Simulation summary

According to r²SCAN, Li4FePo3O12 (P2, monoclinic) has an electron mass (along [101]) of 2.8 m_e.